DFT results

NpTb3Rb4S8 (R-3m, rhombohedral) | r2SCAN+rVV10 | total moment (4f moments not included) 4 μB per formula unit | magnetisation excluding the 4f contribution 0.11 T
PuErNa2O6 (R-3, rhombohedral) | r2SCAN | total moment (4f moments not included) 0.00 μB per formula unit
FeDy6Sb2 (P-62m, hexagonal) | r2SCAN+rVV10 | total moment (4f moments not included) 0.31 μB per formula unit | magnetisation excluding the 4f contribution 0.015 T | percentage spin polarisation at E_F without 4f moments -29
Mn12Dy2P7 (P-6, hexagonal) | r2SCAN | total moment (4f moments not included) 0.00 μB per formula unit
Mn23Ho6 (Fm-3m, cubic) | r2SCAN | total moment (4f moments not included) 34.86 μB per formula unit | magnetisation excluding the 4f contribution 0.80 T | percentage spin polarisation at E_F without 4f moments 80